First-principles data

Calculations on monoclinic Ca2CeThP4 (space group P2/m) with r2SCAN+rVV10 yield a conduction-band effective mass of 11.00 m_e.